Calculated properties

Hf11ZrNi12 in Imm2 by DFT (r2SCAN) → spin polarization of the current (negative for minority spin) 0.00 %, minimum plasma frequency over all directions 3.12 eV, maximum directional plasma frequency ω$_{p}$,max 4.09 eV, ρ$_{0λ}$ 16.0 10⁻¹⁶ Ω m², ρλ along the best axis 12.5 10⁻¹⁶ Ω m², ρ$_{0λ}$ along the worst transport axis 20.7 10⁻¹⁶ Ω m²